DFT-LDA predicts that cubic CuLiMgSn (space group F-43m) has a wavenumber of the lowest-lying optical phonon at the Brillouin zone centre (negative if imaginary) of 133.8 cm^-1.
SevenNet-l3i5 (machine-learned potential) predicts that trigonal C3HfZr2 (space group P3m1) has a wavenumber of the lowest-lying optical phonon at the Brillouin zone centre (negative if imaginary) of 74.07 cm^-1.
HSE predicts that Cd2Zn3S2Se3 (space group R3m) has a wavenumber of the lowest-lying optical phonon at the Brillouin zone centre (negative if imaginary) of 31.28 cm^-1.
GGA-PBEsol predicts that hexagonal KRbS (space group P63/mmc) has a wavenumber of the lowest-lying optical phonon at the Brillouin zone centre (negative if imaginary) of 42.79 cm^-1, a mean clamped-ion dielectric constant of 3.862 and a direction-averaged n(0) of 1.965.
HISS predicts that tetragonal AgAuInPd (space group I-4m2) has a wavenumber of the lowest-lying optical phonon at the Brillouin zone centre (negative if imaginary) of 87.58 cm^-1.
SevenNet-0 (machine-learned potential) gives monoclinic Ba2Ga2O6Sr (space group C2/m) a wavenumber of the lowest-lying optical phonon at the Brillouin zone centre (negative if imaginary) of -54.84 cm^-1.
r²SCAN+rVV10 predicts that trigonal S3SeWZr (space group P3m1) has a wavenumber of the lowest-lying optical phonon at the Brillouin zone centre (negative if imaginary) of 31.21 cm^-1.
SevenNet-0 (machine-learned potential) gives Hf2SnN (space group P63/mmc) (on the lattice of Hf2GeN) a wavenumber of the lowest-lying optical phonon at the Brillouin zone centre (negative if imaginary) of 52.32 cm^-1.